amorphous silicon-selenium (12 at.% Si and 88 at.% Se) / r2SCAN (remark: a learned potential made the glass) / zero-frequency dielectric constant 6.954
CuC4N10H10Br2 (P-1) / r²SCAN+rVV10 / effective density of states in the valence band at 300 K 6.7e+20 cm⁻³ / separation of the two highest valence bands in the VBM spin channel 0.21 eV / energy separation between the spin-up and spin-down valence-band maxima 0.11 eV